Computed values

Zr3Fe8Al (space group R3m, #160)
functional: DFT-r2SCAN
remark: metallic, and in good metals electrons carry most of the heat
bulk over shear modulus: 1.78
longitudinal sound speed: 5.84 km/s
transverse sound speed: 3.31 km/s
mean sound speed: 3.68 km/s
Debye temperature: 451 K
minimum lattice thermal conductivity: 1.2 W/(m K)

Y3ScPd4 (space group Pmmm, #47)
functional: DFT-r2SCAN
remark: metallic, and in good metals electrons carry most of the heat
bulk over shear modulus: 2.84
longitudinal sound speed: 4.46 km/s
transverse sound speed: 2.18 km/s
mean sound speed: 2.45 km/s
Debye temperature: 266 K
minimum lattice thermal conductivity: 0.65 W/(m K)

Zr2Mn2Sn (space group Cmmm, #65)
functional: DFT-r2SCAN
remark: metallic, and in good metals electrons carry most of the heat
bulk over shear modulus: 2.07
longitudinal sound speed: 4.62 km/s
transverse sound speed: 2.50 km/s
mean sound speed: 2.80 km/s
Debye temperature: 310 K
minimum lattice thermal conductivity: 0.74 W/(m K)

Zr3Pd5 (space group P4/mmm, #123)
functional: DFT-r2SCAN
remark: metallic, and in good metals electrons carry most of the heat
bulk over shear modulus: 3.10
longitudinal sound speed: 4.89 km/s
transverse sound speed: 2.32 km/s
mean sound speed: 2.61 km/s
Debye temperature: 300 K
minimum lattice thermal conductivity: 0.79 W/(m K)